We ran r²SCAN on V2BiGdO8 (I-4m2) and found that its E_VBM − E_VBM(opposite spin) is 0.01 eV and its fully spin-polarised energy range at the bottom of the conduction band is 0.08 eV.
When C12H12N8NiO (P-1) is calculated with r2SCAN+rVV10, the E_VBM − E_VBM(opposite spin) is 0.01 eV and the fully spin-polarised energy range at the bottom of the conduction band is 0.32 eV.
When PdNiNa2F8 (Cmmm) is calculated with r2SCAN+U, the E_VBM − E_VBM(opposite spin) is 0.01 eV and the fully spin-polarised energy range at the bottom of the conduction band is 0.03 eV.
We ran r2SCAN+U on NiZn2TeO6 (C2/c) and found that its E_VBM − E_VBM(opposite spin) is 0.50 eV and its fully spin-polarised energy range at the bottom of the conduction band is 0.08 eV.
We ran r²SCAN on AgCrSe2 (silver chromium diselenide) (P-3m1) and found that its E_VBM − E_VBM(opposite spin) is 0.09 eV and its fully spin-polarised energy range at the bottom of the conduction band is 1.03 eV.
We ran r2SCAN+U on UTlCsBr6 (P-31c) and found that its E_VBM − E_VBM(opposite spin) is 0.68 eV and its fully spin-polarised energy range at the bottom of the conduction band is 0.98 eV.
We ran r2SCAN+U on CuPb2Li2B4O10 (C2/c) and found that its E_VBM − E_VBM(opposite spin) is 0.57 eV and its fully spin-polarised energy range at the bottom of the conduction band is 0.94 eV.
When LiCe2HO3 (Immm) is calculated with r²SCAN, the E_VBM − E_VBM(opposite spin) is 2.37 eV and the fully spin-polarised energy range at the bottom of the conduction band is 0.15 eV.
We ran r2SCAN+U+rVV10 on Fe5Te6O18Cl2 (P1) and found that its E_VBM − E_VBM(opposite spin) is 0.89 eV and its fully spin-polarised energy range at the bottom of the conduction band is 0.26 eV.
When Eu2GeS4 (P2_1/m) is calculated with r²SCAN, the E_VBM − E_VBM(opposite spin) is 2.25 eV and the fully spin-polarised energy range at the bottom of the conduction band is 0.34 eV.
We ran r2SCAN+rVV10 on C7H15B10CoS2 (P-1) and found that its E_VBM − E_VBM(opposite spin) is 0.02 eV and its fully spin-polarised energy range at the bottom of the conduction band is 0.32 eV.
We ran r2SCAN+U on WCsH2F8 (P-1) and found that its E_VBM − E_VBM(opposite spin) is 3.50 eV and its fully spin-polarised energy range at the bottom of the conduction band is 0.52 eV.